First-principles data

We ran r²SCAN on TlCrOsO₆ in P312, #149 and found that its avg. Bader charge (Tl) is 1.65 e, its avg. Bader charge (Cr) is 1.95 e, its avg. Bader charge (Os) is 2.51 e and its avg. Bader charge (O) is -1.02 e. We ran r²SCAN on Zr₃RhS in Cmcm, #63 and found that its avg. Bader charge (Zr) is 1.36 e, its avg. Bader charge (Rh) is -2.36 e and its avg. Bader charge (S) is -1.71 e. When BaMg₃GeN₄ in Cm, #8 is calculated with r²SCAN, the avg. Bader charge (Ba) is 1.38 e, the avg. Bader charge (Mg) is 1.68 e, the avg. Bader charge (Ge) is 1.85 e and the avg. Bader charge (N) is -2.07 e. When WPd₆Ag in P4/mmm, #123 is calculated with r²SCAN, the avg. Bader charge (W) is 1.21 e, the avg. Bader charge (Pd) is -0.22 e and the avg. Bader charge (Ag) is 0.08 e. When Na5Zr2F13 in C2/m is calculated with r²SCAN, the avg. Bader charge (Na) is 0.91 e, the avg. Bader charge (Zr) is 2.87 e and the avg. Bader charge (F) is -0.79 e. When WRu₅Si₄ in P4/mmm, #123 is calculated with r²SCAN, the avg. Bader charge (W) is 0.67 e, the avg. Bader charge (Ru) is -0.80 e and the avg. Bader charge (Si) is 0.84 e. When FeNi₅Al₄ in P4/mmm, #123 is calculated with r²SCAN, the avg. Bader charge (Fe) is 0.43 e, the avg. Bader charge (Ni) is -1.57 e and the avg. Bader charge (Al) is 1.86 e. When Rb₂KSbBr₆ in P2₁/c, #14 is calculated with r2SCAN+rVV10, the avg. Bader charge (Rb) is 0.86 e, the avg. Bader charge (K) is 0.83 e, the avg. Bader charge (Sb) is 1.46 e and the avg. Bader charge (Br) is -0.67 e. We ran r²SCAN on SrRh3Si2 in Imma and found that its avg. Bader charge (Sr) is 1.38 e, its avg. Bader charge (Rh) is -0.85 e and its avg. Bader charge (Si) is 0.58 e. When TiRu₃P₂ in Pmc2₁, #26 is calculated with r²SCAN, the avg. Bader charge (Ti) is 1.52 e, the avg. Bader charge (Ru) is -0.17 e and the avg. Bader charge (P) is -0.51 e. When Pd₃Te₂ in Cmcm, #63 is calculated with r²SCAN, the avg. Bader charge (Pd) is -0.10 e and the avg. Bader charge (Te) is 0.16 e. We ran r²SCAN on Pd12Cu3In in P4/mmm and found that its avg. Bader charge (Pd) is -0.15 e, its avg. Bader charge (Cu) is 0.31 e and its avg. Bader charge (In) is 0.87 e. When Cu₃Au₃Ga in P6₃/m, #176 is calculated with r²SCAN, the avg. Bader charge (Cu) is 0.20 e, the avg. Bader charge (Au) is -0.37 e and the avg. Bader charge (Ga) is 0.51 e. We ran r²SCAN on LaZnAl in Pnma and found that its avg. Bader charge (La) is 1.26 e, its avg. Bader charge (Zn) is -1.07 e and its avg. Bader charge (Al) is -0.19 e. When La2Pt4Al3Si in P-4m2 is calculated with r²SCAN, the avg. Bader charge (La) is 1.63 e, the avg. Bader charge (Pt) is -2.32 e, the avg. Bader charge (Al) is 1.84 e and the avg. Bader charge (Si) is 0.48 e. When C₃H₉NOSi in P2₁/c, #14 is calculated with r2SCAN+rVV10, the avg. Bader charge (N) is -0.73 e, the avg. Bader charge (H) is -0.20 e, the avg. Bader charge (Si) is 2.91 e, the avg. Bader charge (C) is 0.21 e and the avg. Bader charge (O) is -1.04 e. When RaSr₃Zr₄O₁₂ in Amm2, #38 is calculated with r²SCAN, the avg. Bader charge (Ra) is 1.58 e, the avg. Bader charge (Sr) is 1.63 e, the avg. Bader charge (Zr) is 2.64 e and the avg. Bader charge (O) is -1.42 e. When MnNi₅Pt₂ in Pbam, #55 is calculated with r²SCAN, the avg. Bader charge (Mn) is 0.88 e, the avg. Bader charge (Ni) is 0.16 e and the avg. Bader charge (Pt) is -0.83 e. When Hf3Rh4Cu in Pmmm is calculated with r²SCAN, the avg. Bader charge (Hf) is 1.69 e, the avg. Bader charge (Rh) is -1.24 e and the avg. Bader charge (Cu) is -0.11 e. We ran r²SCAN on La2IrPdAu in P4/nmm and found that its avg. Bader charge (La) is 1.52 e, its avg. Bader charge (Ir) is -1.66 e, its avg. Bader charge (Pd) is -0.38 e and its avg. Bader charge (Au) is -1.01 e. We ran r²SCAN on Fe₂NiSi in F4̄3m, #216 and found that its avg. Bader charge (Fe) is 0.17 e, its avg. Bader charge (Ni) is -0.36 e and its avg. Bader charge (Si) is 0.01 e. When Zr₆Ru₇Al₁₆ in Fm3̄m, #225 is calculated with r²SCAN, the avg. Bader charge (Zr) is 1.31 e, the avg. Bader charge (Ru) is -4.33 e and the avg. Bader charge (Al) is 1.41 e. We ran r²SCAN on Y₂Rh₅B₂Sb in P4/mbm, #127 and found that its avg. Bader charge (Y) is 1.72 e, its avg. Bader charge (Rh) is -0.62 e, its avg. Bader charge (B) is -0.23 e and its avg. Bader charge (Sb) is 0.13 e. We ran r²SCAN on Cu15Zn in P4/mmm and found that its avg. Bader charge (Cu) is -0.02 e and its avg. Bader charge (Zn) is 0.24 e. When LiYbS2 in R-3m is calculated with r²SCAN, the avg. Bader charge (Li) is 0.91 e, the avg. Bader charge (Yb) is 1.85 e and the avg. Bader charge (S) is -1.38 e. We ran r²SCAN on Ni₃Rh₄ in Immm, #71 and found that its avg. Bader charge (Ni) is 0.20 e and its avg. Bader charge (Rh) is -0.15 e. When MgCo₂Al₃ in P4/mmm, #123 is calculated with r²SCAN, the avg. Bader charge (Mg) is 1.48 e, the avg. Bader charge (Co) is -2.29 e and the avg. Bader charge (Al) is 1.03 e. We ran r²SCAN on SrPd₂Zn₂ in I4/mmm, #139 and found that its avg. Bader charge (Sr) is 1.41 e, its avg. Bader charge (Pd) is -0.81 e and its avg. Bader charge (Zn) is 0.11 e. We ran r2SCAN+rVV10 on Ba3CeInS6 in R-3c and found that its avg. Bader charge (Ba) is 1.49 e, its avg. Bader charge (Ce) is 1.85 e, its avg. Bader charge (In) is 1.38 e and its avg. Bader charge (S) is -1.28 e. When LaMg5Ge2 in Immm is calculated with r²SCAN, the avg. Bader charge (La) is 1.33 e and the avg. Bader charge (Ge) is -3.14 e. When La₂PdZn₄Al₃ in P4̄m2, #115 is calculated with r²SCAN, the avg. Bader charge (La) is 1.46 e, the avg. Bader charge (Pd) is -0.89 e, the avg. Bader charge (Zn) is -0.98 e and the avg. Bader charge (Al) is 0.63 e. When Tl2PrNdS4 in P2/m is calculated with r2SCAN+rVV10, the avg. Bader charge (Tl) is 0.61 e, the avg. Bader charge (Pr) is 1.95 e, the avg. Bader charge (Nd) is 1.94 e and the avg. Bader charge (S) is -1.28 e.